DFT results

HSE06 hybrid DFT run on tetragonal AuGaSe2 [I-42d] finished: calculated Eg = 0.26 eV
r2SCAN+U run on orthorhombic Na2NiVF7 [Imma] finished: magnitude of the V quadrupole coupling constant = 10.3 MHz, highest zero-field quadrupole resonance frequency of the V nuclei = 2.10 MHz
r2SCAN and r2SCAN+rVV10 run on trigonal W2MoTe6 [P3m1] (remark: signs depend on the cell's orientation) finished: electronic part of the linear electro-optic coefficient r33 = -0.32 pm/V, electronic part of the linear electro-optic coefficient r22 = -0.10 pm/V, electronic part of the linear electro-optic coefficient r51 = 0.04 pm/V, electronic part of the linear electro-optic coefficient r13 = 0.01 pm/V
r2SCAN meta-GGA run on monoclinic LaBiO2Se [P21/m], evaluated at temperature T = 600 K finished: median free path of the heat carriers = 8.1 nm, v_median of heat-carrying phonons = 2.1 km s⁻¹, median phonon scattering time for heat-carrying modes = 3.8 ps
r2SCAN+rVV10 run on R-3m SrZrN2(10-14) on I-42d CuPN2(110) finished: work of separation W_sep = 1.89 J/m2, shortest interatomic distance across the interface = 1.58 Å
r2SCAN meta-GGA run on hexagonal yttrium scandate (YScO3) [P63cm] finished: second-order elastic constant C11 = 250 GPa, second-order elastic constant C12 = 124 GPa, second-order elastic constant C13 = 107 GPa, second-order elastic constant C33 = 280 GPa, second-order elastic constant C44 = 87.4 GPa
r2SCAN+D3(BJ) run on tetragonal K2CdGeSe4 [I-42m] finished: min. optical phonon freq. at Γ (imag. as negative) = 60.13 1/cm, orientationally averaged electronic relative permittivity εr,∞ = 5.234, mean long-wavelength refractive index = 2.288, birefringence (ne − no) = 0.323
r2SCAN meta-GGA run on cubic ReTcO6 [Fm-3m] finished: Re 5d PDOS at EF (states/eV/Re atom) = 0.35, Tc 4d PDOS at EF (states/eV/Tc atom) = 0.80, O 2p PDOS at EF (states/eV/O atom) = 0.12
r2SCAN+rVV10 shifted to the HSE06 gap run on C4H12ClP [P63mc] finished: refractive index at 589 nm (E ⊥ c) = 1.59, refractive index along the c axis at 589 nm = 1.58
HSE06 hybrid DFT run on baddeleyite-type hafnium dioxide, W on the Hf site (remark: some electrons of W_Hf(-3) may be the host's own) finished: ε(3-/-) − Ev = 5.53 eV, Ec − ε(3-/-) = 0.15 eV
r2SCAN+rVV10 run on monoclinic K3PrTm2Te6 [C2/m] finished: formation energy per atom = -1.64 eV atom⁻¹
r2SCAN meta-GGA run on Fe2Pd8Au [C2/m] finished: bulk elastic modulus = 176 GPa
r2SCAN+rVV10 run on La6Bi3TeSe2 [C2/m] finished: number of electrons in occupied 5d states per La atom = 2.0, number of electrons in occupied 4f states per La atom = 0.2, occupied La 4f band center relative to the Fermi level = -1.93 eV, number of electrons in occupied 6s states per Bi atom = 1.5, occupied Bi 6s band center relative to the Fermi level = -10.80 eV, number of electrons in occupied 6p states per Bi atom = 3.6
r2SCAN meta-GGA run on cubic ZrIrCu4 [F-43m] finished: abs. cross section per particle volume (small sphere in water, 400–700 nm) = 9.8 μm²/μm³, abs. cross section per particle volume (small sphere in water, 700–1350 nm) = 5.3 μm²/μm³
PBEsol + spin-orbit coupling run on La2Ir2Cu [Immm] finished: plasma frequency along the a axis = 4.2 eV, plasma frequency along the b axis = 2.9 eV, plasma energy along the c axis = 4.2 eV
r2SCAN+rVV10 run on orthorhombic Ga2Se2S [Imm2], (010) face finished: surface energy = 0.63 J/m2
r2SCAN+U shifted to the HSE06 gap run on Ni3Mn3Te2O16 [Cm] finished: refractive index in the long-wavelength limit = 2.39, electronic dielectric constant = 5.72, n(589 nm) = 2.74, long-wavelength birefringence = 0.276, Δn at 589 nm = 0.409, lowest photon energy with direct absorption coefficient α_dir ≥ 1 μm⁻¹ = 2.11 eV
r2SCAN meta-GGA run on rhombohedral MgAl2SnO6 [R3] finished: band-gap shift per unit pressure = 25.1 meV/GPa, calculated ∂Eg/∂(ln V) = -5.07 eV, calculated rate of change of the minimum vertical gap with the natural logarithm of volume = -5.26 eV, modulus of hydrostatic compression = 202 GPa
r2SCAN+rVV10 run on P213 ZrOS(110) on Cmcm Sr2Ta2O7(010) finished: work of separation W_sep = 1.33 J/m2, shortest interatomic distance across the interface = 2.16 Å, interface dipole Δ = 1.46 eV
r2SCAN meta-GGA run on monoclinic TlCrP2S7 [C2] finished: distance to the convex hull = 0.0 meV/atom, cohesive energy Ec = 3.54 eV atom⁻¹, density ρ = 3.44 g/cm^3, DFT+SOC formation energy = -0.522 eV atom⁻¹
r2SCAN meta-GGA run on InGaAs2(110) with an YB12 overlayer finished: interface energy = 1.78 J/m2
r2SCAN+U run on triclinic TlCu5V3O13 [P-1] finished: NN V–O separation = 1.66 Å, NN Cu–O separation = 1.89 Å, NN Tl–O separation = 2.78 Å
r2SCAN meta-GGA run on cubic lithium orthoniobate (Li3NbO4) [I-43m] finished: second-order elastic constant C11 = 156 GPa, second-order elastic constant C12 = 78.3 GPa, second-order elastic constant C44 = 90.5 GPa
r2SCAN with HSE06 band edges run on GaN(10-10) with a LuB2 overlayer (remark: this method failed its lab check) finished: electron barrier height = 0.80 eV, hole barrier height = 2.35 eV